{"formula": "NbP4O12", "sg": "C2/c", "case": "at 300 K", "xc": "DFT (r2SCAN)", "frequency below which heat is carried in 100 nm grains (50%) [cm-1]": 62}